First-principles data

Q: What does r2SCAN+DMFT at 600 K with a fixed double counting, paramagnetic give for the magnesium vanadium rhodium boride Mg2VRh5B2 (P4/mbm, tetragonal) (double counting: fixed, bands: r2scan, kelvin: 600)?
A: The DMFT spectral gap in the paramagnetic state is 0.0 eV, the DFT+DMFT mass enhancement factor is 1.32, the coefficient of the T-linear electronic heat capacity per formula unit in DMFT is 14.0 mJ/(mol K²), the maximum single-axis long-lived local moment of the paramagnetic phase from DMFT is 0.43 μ_B and the largest DMFT instantaneous local moment m_inst along the spin quantisation axis is 1.80 μ_B.

Task: estimate the HSE06 + spin-orbit coupling result for valence-band holes in mercury zinc telluride HgZnTe2 (Cm, monoclinic).
Answer: thermoelectric power at 300 K and a carrier density of 1e+18 cm⁻³ 377 μV/K, thermoelectric power at 300 K and a carrier density of 1e+19 cm⁻³ 206 μV/K, thermoelectric power at 300 K and a carrier density of 1e+20 cm⁻³ 90 μV/K and thermoelectric power at 300 K and a carrier density of 1e+21 cm⁻³ 28 μV/K

Task: estimate the r2SCAN with HSE06 band edges result for a H_i center in lithium magnesium silicide Li2MgSi (P-43m, cubic) (optimal growth conditions for forming the defect).
Answer: formation energy at the VBM for charge state +1 1.21 eV and formation energy at the VBM for charge state -1 1.56 eV

Q: What does r2SCAN give for the Al_Si–La_Zr pair in ZrSiO4 (I4_1/amd, tetragonal)?
A: The (-/2-) defect level above the top of the valence band is 0.49 eV.

Q: What does r2SCAN give for the titanium niobium nitride Ti3NbN (C2/m, monoclinic)?
A: The shortest Ti–N distance is 2.04 Å and the shortest Ti–Nb distance is 2.62 Å.

Q: What does r2SCAN shifted to the HSE06 gap give for InPO4·H2O (P-1, triclinic)?
A: The RI at 589 nm (close to the ab-plane normal) is 1.65, the refractive index at 589 nm in a direction 28° from the a axis is 1.67 and the refractive index at 589 nm in a direction 45° from the b axis is 1.68.

Q: What does PET-OMat-S (machine-learned potential) give for intermetallic BaScMg2In2 (P-3m1, trigonal)?
A: The elastic stiffness constant C44 is 16.78 GPa, the polycrystalline Poisson's ratio ν (Hill average) is 0.241, the polycrystalline longitudinal sound velocity is 3.728 km/s, the vt (polycrystal) is 2.178 km/s and the Debye temperature ΘD from the average sound velocity is 233.1 K.

Q: What does HSE06 give for the O_P–v_P pair in zinc-blende GaP (remark: the host may rearrange around O_P–v_P(0); O_P–v_P can rearrange into a lower defect; v_P can rearrange into a lower defect)?
A: The binding energy for EF = Ev + Eg/2 (> 0 is attractive) is 1.12 eV and the binding energy for neutral pair from neutral constituents (> 0 is attractive) is 1.58 eV.

Q: What does r2SCAN give for Hf2CP (R-3m)?
A: The real permittivity ε′ at 633 nm is 10 and the Im(ε) at 633 nm is 11.

Q: What does r2SCAN with HSE06 band edges give for Cu on Ga's site in Cu3GaAl2Se6 (C2) (in the growth that favours it most)?
A: The formation energy at the VBM for charge state -2 is 2.37 eV.

Q: What does r2SCAN give for CoTeSe2 (C2/m)?
A: The intraband plasma frequency is 3.98 eV, the rms Fermi velocity ⟨v_F²⟩^(1/2) is 5.85 ×10⁵ m/s, the electrical resistivity times electron MFP is 20.3 ×10⁻¹⁶ Ω m², the minimum plasma frequency is 2.32 eV, the ħω_p (max) is 4.67 eV and the ρ × λ (best axis) is 15.6 ×10⁻¹⁶ Ω m².

Q: What does r2SCAN+U shifted to the HSE06 gap give for the barium iron oxide BaFe2O4 (Cmc2_1, orthorhombic)?
A: The a-axis refractive index at 589 nm is 2.01, the n (E ∥ b, λ = 589 nm) is 2.02 and the refractive index nc at 589 nm is 2.00.